First-principles data

Formula & Space group & Theory & Result \\
\hline
Ag$_{3}$NiSb$_{3}$S$_{8}$ & R$\bar{3}$m, #166 & r2SCAN & elastic stiffness constant C$_{11}$ 124 GPa; elastic stiffness constant C$_{12}$ 50.3 GPa; elastic stiffness constant C$_{13}$ 52.0 GPa; elastic stiffness constant C$_{33}$ 92.4 GPa; elastic stiffness constant C$_{44}$ 25.6 GPa; elastic stiffness constant C$_{14}$ -6.6 GPa \\
BaAgAuSnSe$_{4}$ & C2, #5 & r²SCAN+rVV10 and r²SCAN & elastic stiffness constant C$_{46}$ -3.2 GPa \\
AgCd$_{2}$GaTe$_{4}$ & I$\bar{4}$2m, #121 & r²SCAN+rVV10 & elastic stiffness constant C$_{11}$ 58.3 GPa; elastic stiffness constant C$_{12}$ 38.7 GPa; elastic stiffness constant C$_{13}$ 39.6 GPa; elastic stiffness constant C$_{33}$ 56.5 GPa; elastic stiffness constant C$_{44}$ 21.1 GPa; elastic stiffness constant C$_{66}$ 21.3 GPa \\
Sc$_{6}$Ru$_{5}$Si & Cmmm, #65 & r2SCAN & elastic stiffness constant C$_{11}$ 224 GPa; elastic stiffness constant C$_{12}$ 106 GPa; elastic stiffness constant C$_{13}$ 100 GPa; elastic stiffness constant C$_{22}$ 233 GPa; elastic stiffness constant C$_{23}$ 95.7 GPa; elastic stiffness constant C$_{33}$ 234 GPa \\
C28H40O2 & P-1 & r²SCAN+rVV10 & elastic stiffness constant C$_{24}$ -0.9 GPa; elastic stiffness constant C$_{25}$ 0.7 GPa; elastic stiffness constant C$_{26}$ 8.7 GPa; elastic stiffness constant C$_{34}$ -0.7 GPa; elastic stiffness constant C$_{35}$ -3.5 GPa; elastic stiffness constant C$_{36}$ -2.0 GPa \\
YB$_{3}$O$_{6}$ (yttrium metaborate) & Ibam, #72 & r2SCAN & elastic stiffness constant C$_{44}$ 115 GPa; elastic stiffness constant C$_{55}$ 29.3 GPa; elastic stiffness constant C$_{66}$ 32.7 GPa \\
Tb2BiO2 & I4/mmm & r2SCAN & elastic stiffness constant C$_{11}$ 147 GPa; elastic stiffness constant C$_{12}$ 71.8 GPa; elastic stiffness constant C$_{13}$ 37.3 GPa; elastic stiffness constant C$_{33}$ 119 GPa; elastic stiffness constant C$_{44}$ 24.0 GPa; elastic stiffness constant C$_{66}$ 61.4 GPa \\
trirutile LiV$_{2}$F$_{6}$ & - & r²SCAN+U & elastic stiffness constant C$_{11}$ 115 GPa; elastic stiffness constant C$_{12}$ 82.9 GPa; elastic stiffness constant C$_{13}$ 60.1 GPa; elastic stiffness constant C$_{33}$ 164 GPa; elastic stiffness constant C$_{44}$ 38.8 GPa; elastic stiffness constant C$_{66}$ 74.7 GPa \\